Computed values

r2SCAN gives Pd2AgZn5 in I4/mmm an interband ε2 at 3 eV of 6.9 and an interband ε2 at 5 eV of 5.0.

r2SCAN predicts that Ni6Zn5Ge in Cmmm has an interband ε2 at 3 eV of 6.6 and an interband ε2 at 5 eV of 8.5.

r2SCAN predicts that Sr2Ir3AuGa4 in P-4m2 has an interband ε2 at 3 eV of 10 and an interband ε2 at 5 eV of 4.4.

r2SCAN gives YZr2Rh in P4mm an interband ε2 at 3 eV of 11 and an interband ε2 at 5 eV of 8.9.

r2SCAN predicts that MgPdSn3 in C2/m has an interband ε2 at 3 eV of 14 and an interband ε2 at 5 eV of 4.9.

r2SCAN predicts that Ba3YB24 in P4/mmm has an interband ε2 at 0.5 eV of 1.7, an interband ε2 at 0.75 eV of 13, an interband ε2 at 1 eV of 5.9, an interband ε2 at 1.25 eV of 1.7, an interband ε2 at 1.5 eV of 0.97 and an interband ε2 at 2 eV of 1.2.

r2SCAN gives Ca3MgZn8 in R3m an interband ε2 at 3 eV of 5.5 and an interband ε2 at 5 eV of 4.2.

r2SCAN gives Ag3GeS4 in I-42m an interband ε2 at 3 eV of 2.2 and an interband ε2 at 5 eV of 5.1.